Calculated properties

Formula	Symmetry	Functional	Electrons per atom (filled shells, V 3d)	Band centre from the Fermi level (filled shells, V 3d) [eV]	Electrons per atom (filled shells, Fe 3d)	Band centre from the Fermi level (filled shells, Fe 3d) [eV]	Electrons per atom (filled shells, Au 5d)	Band centre from the Fermi level (filled shells, Au 5d) [eV]
cubic AuFe4V	F-43m, No. 216	r2SCAN meta-GGA	3.9	-1.82	6.8	-2.61	9.6	-5.33